Computed values

| Compound | Symmetry | System | Method | Result | observed |
|---|---|---|---|---|---|
| Ir3GeB | #11 | - | DFT (r2SCAN) | hull distance 99 meV atom⁻¹; energy of cohesion 6.44 eV/atom; DOS at EF 0.35 per eV per atom; bare Sommerfeld coefficient 4.10 mJ/(mol K²); crystal density 16.77 g cm⁻³; formation energy with SOC -0.135 eV/atom | - |
| YNbN2 | P63/mmc | - | r2SCAN, harmonic, at constant volume | molar heat capacity at constant volume at 298 K (harmonic, r²SCAN) 75.2 J/(mol K) | - |
| CaSb2Te4 | #166 | - | r2SCAN+rVV10 | vibrational contribution to the entropy at 50 K 58.1 J/(mol K); vibrational contribution to the entropy at 100 K 142.8 J/(mol K); vibrational contribution to the entropy at 200 K 252.0 J/(mol K); vibrational contribution to the entropy at 298 K 319.2 J/(mol K); vibrational contribution to the entropy at 600 K 439.6 J/(mol K); vibrational contribution to the entropy at 1000 K 528.5 J/(mol K) | - |
| UTi3S8 | C2/m | - | r2SCAN+rVV10 | hull distance 73 meV atom⁻¹; energy of cohesion 5.29 eV/atom; DOS at EF 0.39 per eV per atom; bare Sommerfeld coefficient 10.9 mJ/(mol K²); crystal density 4.08 g cm⁻³; formation energy with SOC -1.535 eV/atom | - |
| AlInCu2O4 | #12 | - | DFT (r2SCAN) | min. optical phonon freq. at Γ (imag. as negative) 104.5 cm⁻¹; average linear thermal expansion coefficient at 300 K 5.049 ppm/°C; Grüneisen coefficient at a temperature of 300 K 0.857; isobaric heat capacity Cp at T = 300 K 152.80 J/(mol K); 298.15 K entropy 162.80 J/(mol K) | - |
| CoIr (11-20) surface | #187 | 7.9 Å slab | PBEsol+DMFT | coefficient of the T-linear term in the electronic heat capacity 36.02 mJ/(mol K²) | - |
| CdHgSeS | #160 | - | r2SCAN, harmonic, at constant volume | molar heat capacity at constant volume at 298 K (harmonic, r²SCAN) 95.2 J/(mol K) | - |
| BiNiIn2O6 | R3 | - | r2SCAN+U | hull distance 94 meV atom⁻¹; DOS at EF 0.16 per eV per atom; bare Sommerfeld coefficient 3.8 mJ/(mol K²); crystal density 7.75 g cm⁻³; formation energy with SOC -1.436 eV/atom | - |
| GaCa6Si2 | #71 | - | DFT (r2SCAN) | hull distance 77 meV atom⁻¹; energy of cohesion 3.16 eV/atom; DOS at EF 0.51 per eV per atom; bare Sommerfeld coefficient 10.80 mJ/(mol K²); crystal density 2.33 g cm⁻³ | - |
| Cd4Au3K | #123 | - | r2SCAN, harmonic | vibrational entropy S_vib at 298 K (r2SCAN) 396.8 J/(mol K); frequency of the top phonon branch at Γ at the r2SCAN level, ignoring LO-TO splitting 136 cm⁻¹; frequency of the most unstable phonon mode from r2SCAN (negative, or 0 if all modes are stable) 0 cm⁻¹; lowest optical phonon frequency ω_opt(Γ) in r2SCAN (< 0 if imaginary) 38 cm⁻¹; phonon DOS centroid (r2SCAN) 87 cm⁻¹; DFT-r2SCAN zero point energy 16.2 meV atom⁻¹ | - |
| InZn4Au3Ca2 | #115 | - | DFT (r2SCAN) | hull distance 45 meV atom⁻¹; energy of cohesion 2.76 eV/atom; DOS at EF 0.45 per eV per atom; bare Sommerfeld coefficient 10.7 mJ/(mol K²); crystal density 8.54 g cm⁻³; formation energy with SOC -0.505 eV/atom | - |
| AlIr2NbSr | #119 | - | DFT (r2SCAN) | hull distance 55 meV atom⁻¹; energy of cohesion 5.86 eV/atom; DOS at EF 0.83 per eV per atom; bare Sommerfeld coefficient 9.80 mJ/(mol K²); crystal density 9.80 g cm⁻³; formation energy with SOC -0.643 eV/atom | - |
| SrSc2Pd3 | P4/mmm | - | DFT (r2SCAN) | hull distance 22 meV atom⁻¹; energy of cohesion 4.48 eV/atom; DOS at EF 0.60 per eV per atom; bare Sommerfeld coefficient 8.52 mJ/(mol K²); crystal density 6.81 g cm⁻³ | - |
| Hf5C4N | #166 | - | r2SCAN, harmonic, at constant volume | molar heat capacity at constant volume at 298 K (harmonic, r²SCAN) 189 J/(mol K) | - |
| Cd3SrO4 | #65 | - | harmonic phonons in HSE06 (as a correction to r2SCAN's) | lattice vibrational entropy at 298 K from HSE06 harmonic phonons 228.8 J/(mol K); heat capacity at 298 K in the harmonic approximation (HSE06) 177.6 J/(mol K); first phononic band gap edge ratio ω_top/ω_bottom from HSE06 (1 when there is no gap) 1; HSE06 hybrid-functional frequency of the top Gamma-point mode excluding the LO shift 490 cm⁻¹; largest imaginary phonon frequency (HSE06, given as negative, 0 if none) 0 cm⁻¹; lowest ω_opt(Γ) from HSE06 (< 0 if imaginary) 87 cm⁻¹ | - |
| AlBN2 | #26 | - | PET-OMAD-S (machine-learned potential) | min. optical phonon freq. at Γ (imag. as negative) 245.2 cm⁻¹; average linear thermal expansion coefficient at 300 K 3.390 ppm/°C; Grüneisen coefficient at a temperature of 300 K 0.994; isobaric heat capacity Cp at T = 300 K 51.84 J/(mol K); 298.15 K entropy 31.072 J/(mol K) | - |
| Pd2YSb2 | #129 | - | DFT (r2SCAN) | hull distance 153 meV atom⁻¹; energy of cohesion 4.25 eV/atom; DOS at EF 0.56 per eV per atom; bare Sommerfeld coefficient 6.60 mJ/(mol K²); crystal density 8.21 g cm⁻³; formation energy with SOC -0.760 eV/atom | - |
| Au3Mg5Ba | #63 | - | DFT (r2SCAN) | hull distance 21 meV atom⁻¹; energy of cohesion 2.85 eV/atom; DOS at EF 0.53 per eV per atom; bare Sommerfeld coefficient 11.16 mJ/(mol K²); crystal density 6.62 g cm⁻³; formation energy with SOC -0.553 eV/atom | - |
| RuNiAs4 | #10 | - | DFT (r2SCAN) | hull distance 42 meV atom⁻¹; energy of cohesion 4.06 eV/atom; DOS at EF 0.31 per eV per atom; bare Sommerfeld coefficient 4.44 mJ/(mol K²); crystal density 7.64 g cm⁻³ | - |
| PaThRb2Te4 | #10 | - | r2SCAN+rVV10 | hull distance 47 meV atom⁻¹; energy of cohesion 4.37 eV/atom; DOS at EF 0.54 per eV per atom; bare Sommerfeld coefficient 10.16 mJ/(mol K²); crystal density 6.35 g cm⁻³; formation energy with SOC -1.247 eV/atom | - |
| AlCoY3 | #12 | - | DFT (r2SCAN) | hull distance 90 meV atom⁻¹; energy of cohesion 4.31 eV/atom; DOS at EF 0.67 per eV per atom; bare Sommerfeld coefficient 7.95 mJ/(mol K²); crystal density 4.72 g cm⁻³ | - |
| Ca2PN3 | #64 | - | a learned potential, harmonic, on a structure that the potential relaxed and DFT didn't | first phononic band gap edge ratio from a machine-learned interatomic potential (upper/lower, 1 when there is no gap) 1.24; zero-point energy from a machine-learned potential 83.7 meV atom⁻¹; vibrational contribution to the entropy at T = 298 K (ML potential) 93.0 J/(mol K) | - |
| Ba8Cu3In4N5 | Immm | - | r2SCAN+rVV10 | hull distance 4 meV atom⁻¹; energy of cohesion 3.84 eV/atom; DOS at EF 0.24 per eV per atom; bare Sommerfeld coefficient 11.4 mJ/(mol K²); crystal density 6.08 g cm⁻³ | density = 5.941 g/cm³ (orthorhombic, single crystal, from X-ray cell) |
| SnCo3Mg2 | #166 | - | DFT (r2SCAN) | hull distance 134 meV atom⁻¹; energy of cohesion 3.47 eV/atom; DOS at EF 0.35 per eV per atom; bare Sommerfeld coefficient 4.92 mJ/(mol K²); crystal density 6.14 g cm⁻³; formation energy with SOC 0.004 eV/atom | - |
| Mg7Nd4Ge6 | #12 | - | DFT (r2SCAN) | hull distance 0.0 meV atom⁻¹; DOS at EF 0.42 per eV per atom; bare Sommerfeld coefficient 16.7 mJ/(mol K²); crystal density 5.05 g cm⁻³ | - |
| Sc5Co4Ge | P4/mmm | on the lattice of Sc5Co4Sn | PBEsol+DMFT | coefficient of the T-linear term in the electronic heat capacity 14.54 mJ/(mol K²) | - |
| TaSnO4 | #15 | - | PET-MAD, harmonic, on a structure that the potential relaxed and DFT didn't | first phononic band gap edge ratio from a machine-learned interatomic potential (upper/lower, 1 when there is no gap) 1.04; zero-point energy from a machine-learned potential 64.3 meV atom⁻¹; vibrational contribution to the entropy at T = 298 K (ML potential) 126.0 J/(mol K) | - |
| Mg3Pt3Ga2 | P63/mcm | - | DFT (r2SCAN) | hull distance 115 meV atom⁻¹; energy of cohesion 4.18 eV/atom; DOS at EF 0.29 per eV per atom; bare Sommerfeld coefficient 5.52 mJ/(mol K²); crystal density 9.97 g cm⁻³; formation energy with SOC -0.667 eV/atom | - |
| Mg3HgS4 | P-43m | - | DFT (r2SCAN) | vibrational contribution to the entropy at 50 K 32.8 J/(mol K); vibrational contribution to the entropy at 100 K 80.8 J/(mol K); vibrational contribution to the entropy at 200 K 170.4 J/(mol K); vibrational contribution to the entropy at 298 K 237.6 J/(mol K); vibrational contribution to the entropy at 600 K 368.8 J/(mol K); vibrational contribution to the entropy at 1000 K 468.8 J/(mol K) | - |
| MoAs2 | #12 | initially C2/m | DFT (r2SCAN) | min. optical phonon freq. at Γ (imag. as negative) 141.7 cm⁻¹; average linear thermal expansion coefficient at 300 K 8.177 ppm/°C; Grüneisen coefficient at a temperature of 300 K 1.602; isobaric heat capacity Cp at T = 300 K 70.98 J/(mol K); 298.15 K entropy 87.90 J/(mol K) | - |
| MgTiW(PO4)3 | Cc | - | r2SCAN+U | constant-volume heat capacity at 50 K 41 J/(mol K); constant-volume heat capacity at 100 K 117 J/(mol K); constant-volume heat capacity at 200 K 227 J/(mol K); constant-volume heat capacity at 298 K 293 J/(mol K); constant-volume heat capacity at 600 K 389 J/(mol K); constant-volume heat capacity at 1000 K 423 J/(mol K) | - |
| RuCrNb2 | #123 | - | PBEsol+DMFT | coefficient of the T-linear term in the electronic heat capacity 4.756 mJ/(mol K²) | - |